DFT results

Mg6AgGa5 [Cmmm] by r²SCAN => elastic constant C11 91.8 GPa, elastic constant C12 27.3 GPa, elastic constant C13 47.1 GPa, elastic constant C22 92.2 GPa, elastic constant C23 48.2 GPa, elastic constant C33 89.4 GPa
CrVO4-type titanium(III) phosphate by r2SCAN+U => elastic constant C11 283 GPa, elastic constant C12 87.9 GPa, elastic constant C13 100 GPa, elastic constant C22 161 GPa, elastic constant C23 52.2 GPa, elastic constant C33 124 GPa
Cu2GeTeSe2 [Imm2] by r²SCAN => elastic constant C11 105 GPa, elastic constant C12 29.1 GPa, elastic constant C13 53.1 GPa, elastic constant C22 115 GPa, elastic constant C23 47.6 GPa, elastic constant C33 88.9 GPa
La2Ir3CuAl4 [P-4m2] by r²SCAN => elastic constant C11 157 GPa, elastic constant C12 95.6 GPa, elastic constant C13 115 GPa, elastic constant C33 159 GPa, elastic constant C44 35.9 GPa, elastic constant C66 7.4 GPa
La4BiPTe2 [P2/m] by r2SCAN+rVV10 => elastic constant C46 22.0 GPa
C10H5F5Fe [P2_1/m] by r2SCAN+rVV10 (remark: elastically unstable) => elastic constant C11 33.2 GPa, elastic constant C12 8.0 GPa, elastic constant C13 3.8 GPa, elastic constant C22 16.7 GPa, elastic constant C23 11.0 GPa, elastic constant C33 21.8 GPa
SrCa3Sn2 [Pmc2_1] by r²SCAN => elastic constant C44 19.3 GPa, elastic constant C55 27.7 GPa, elastic constant C66 21.4 GPa
C2H7FeO8P [P2_1/c] by r2SCAN+U+rVV10 => elastic constant C46 3.9 GPa
NiVO4 [Imma] by r2SCAN+U => elastic constant C44 36.7 GPa, elastic constant C55 70.5 GPa, elastic constant C66 125 GPa
CuZnSb [F-43m] by r²SCAN => elastic constant C11 112 GPa, elastic constant C12 74.7 GPa, elastic constant C44 37.3 GPa
BaAu2In2 [Pnma] by r²SCAN => elastic constant C11 92.0 GPa, elastic constant C12 38.1 GPa, elastic constant C13 48.9 GPa, elastic constant C22 90.4 GPa, elastic constant C23 51.2 GPa, elastic constant C33 74.5 GPa
InAl2As3 [Cc] by r2SCAN+rVV10 => elastic constant C44 34.3 GPa, elastic constant C55 34.0 GPa, elastic constant C66 42.6 GPa, elastic constant C15 11.8 GPa, elastic constant C25 -11.8 GPa, elastic constant C35 0.1 GPa
ScPd4Sb [C2/m] by r²SCAN => elastic constant C44 48.0 GPa, elastic constant C55 10.8 GPa, elastic constant C66 48.3 GPa, elastic constant C15 9.1 GPa, elastic constant C25 -10.7 GPa, elastic constant C35 -8.7 GPa
MnAs2S4 [C2/m] by r2SCAN+rVV10 => elastic constant C11 55.5 GPa, elastic constant C12 36.5 GPa, elastic constant C13 7.4 GPa, elastic constant C22 110 GPa, elastic constant C23 14.9 GPa, elastic constant C33 31.0 GPa
CaMnSiO4 [Pnma] by r2SCAN+U => elastic constant C11 142 GPa, elastic constant C12 81.1 GPa, elastic constant C13 71.4 GPa, elastic constant C22 177 GPa, elastic constant C23 85.7 GPa, elastic constant C33 207 GPa
C4H12BN [P-1] by r2SCAN+rVV10 => elastic constant C24 3.3 GPa, elastic constant C25 0.7 GPa, elastic constant C26 1.5 GPa, elastic constant C34 2.5 GPa, elastic constant C35 1.1 GPa, elastic constant C36 2.3 GPa
C3H4KN7O [P2_1] by r2SCAN+rVV10 and r2SCAN => elastic constant C11 22.1 GPa, elastic constant C12 13.8 GPa, elastic constant C13 19.0 GPa, elastic constant C22 36.5 GPa, elastic constant C23 21.1 GPa, elastic constant C33 88.2 GPa
Cu3MnV4O14 [P1] by r2SCAN+U => elastic constant C44 46.6 GPa, elastic constant C55 44.9 GPa, elastic constant C66 28.7 GPa, elastic constant C14 0.2 GPa, elastic constant C15 -11.7 GPa, elastic constant C16 -23.6 GPa
Y2Au5Zn5 [Pmmm] by r²SCAN => elastic constant C44 42.4 GPa, elastic constant C55 40.8 GPa, elastic constant C66 34.2 GPa
Sc4IrIn3 [P4/mmm] by r²SCAN => elastic constant C11 136 GPa, elastic constant C12 45.6 GPa, elastic constant C13 65.6 GPa, elastic constant C33 121 GPa, elastic constant C44 63.8 GPa, elastic constant C66 51.6 GPa
Hf4Rh7Ge6 [Im-3m] by r²SCAN => elastic constant C11 306 GPa, elastic constant C12 141 GPa, elastic constant C44 106 GPa
Y2MoMnSi2C [Cm] by r²SCAN => elastic constant C46 3.5 GPa
Sr6ZnIr2O12 [C2/m] by r²SCAN => elastic constant C46 0.2 GPa
Sc5Co2Al4 [Pbam] by r²SCAN => elastic constant C11 157 GPa, elastic constant C12 51.7 GPa, elastic constant C13 61.2 GPa, elastic constant C22 175 GPa, elastic constant C23 55.4 GPa, elastic constant C33 143 GPa